First-principles data

compound; space group; functional; result
AgYSSe; Cmm2, no. 35; rMS-RPBEl; E_form -1.26 eV/atom
Ba2(OH)2ICl; P3m1; r2SCAN shifted to the HSE06 gap + spin-orbit coupling; "long-wavelength index of refraction 1.74; electronic dielectric constant 3.04; optical constant n at 589 nm 1.77; optical birefringence (λ → ∞) 0.024; birefringence at 589 nm 0.025; Abbe number 34"